Calculated properties

compound  space group  theory  remark  computed band-gap energy [eV]  experiment
SiSe2F5  C2/m  r2SCAN  -  0.0  -
monoclinic HgPbTl<sub>2</sub>Cl<sub>4</sub>  C2/m, #12  r2SCAN+rVV10  -  2.0  -
B2 LaMg  Pm-3m, #221  HISS  -  0.0  band gap = 0 eV (a metal, no gap)
Tb3CoO6  Cmc21  HSE06  4f levels left out  3.3  -